Crystal, Symmetry, Theory, Result
Li2Ba3V2O7Cl4, C2/m, r²SCAN, mean Bader charge (Li) 0.90 e; mean Bader charge (Ba) 1.65 e; mean Bader charge (V) 2.24 e; mean Bader charge (O) -1.13 e; mean Bader charge (Cl) -0.84 e
BiHgKSe₃, P2₁/m, r2SCAN+rVV10, mean Bader charge (K) 0.82 e; mean Bader charge (Bi) 1.16 e; mean Bader charge (Hg) 0.32 e; mean Bader charge (Se) -0.77 e
Sr2MnGe2OS6, P-421m, r²SCAN, mean Bader charge (Sr) 1.60 e; mean Bader charge (Mn) 1.26 e; mean Bader charge (Ge) 1.66 e; mean Bader charge (O) -1.33 e; mean Bader charge (S) -1.07 e
O₈W₂Zr, P3̄m1, r2SCAN+rVV10, mean Bader charge (Zr) 2.81 e; mean Bader charge (W) 2.99 e; mean Bader charge (O) -1.10 e
Au₃CuSc₄, R3̄m, r²SCAN, mean Bader charge (Sc) 1.63 e; mean Bader charge (Cu) -1.06 e; mean Bader charge (Au) -1.82 e
C₁₀H₆Cl₆CuN₂, C2/c, r2SCAN+rVV10, mean Bader charge (Cu) 1.03 e; mean Bader charge (C) 0.27 e; mean Bader charge (N) -1.30 e; mean Bader charge (H) 0.14 e; mean Bader charge (Cl) -0.33 e
Pd3Ge, I4/mcm, r²SCAN, mean Bader charge (Pd) -0.19 e; mean Bader charge (Ge) 0.56 e
Ag₃FeO₈Pd₃, C2/m, r2SCAN+U, mean Bader charge (Ag) 0.57 e; mean Bader charge (Fe) 1.89 e; mean Bader charge (Pd) 1.34 e; mean Bader charge (O) -0.96 e
BaGe₃Ru, I4mm, r²SCAN, mean Bader charge (Ba) 1.22 e; mean Bader charge (Ru) -0.62 e; mean Bader charge (Ge) -0.20 e
CsHfNaO₃, Cmcm, r²SCAN, mean Bader charge (Cs) 0.81 e; mean Bader charge (Na) 0.88 e; mean Bader charge (Hf) 2.53 e; mean Bader charge (O) -1.41 e
AlIn₅, P4/mmm, r²SCAN, mean Bader charge (In) -0.04 e; mean Bader charge (Al) 0.19 e
PdPtW, Imm2, r²SCAN, mean Bader charge (W) 1.06 e; mean Bader charge (Pd) -0.34 e; mean Bader charge (Pt) -0.72 e
BaPbSr, Pnma, r²SCAN, mean Bader charge (Ba) 1.15 e; mean Bader charge (Sr) 1.25 e; mean Bader charge (Pb) -2.40 e
Ba3Lu4O9, R3, r²SCAN, mean Bader charge (Ba) 1.53 e; mean Bader charge (Lu) 2.13 e; mean Bader charge (O) -1.46 e
Ti2Ni2Cu3, C2/m, r²SCAN, mean Bader charge (Ti) 1.39 e; mean Bader charge (Ni) -0.75 e; mean Bader charge (Cu) -0.43 e
PRhTa, P6̄2m, r²SCAN, mean Bader charge (Ta) 1.46 e; mean Bader charge (Rh) -0.57 e; mean Bader charge (P) -0.89 e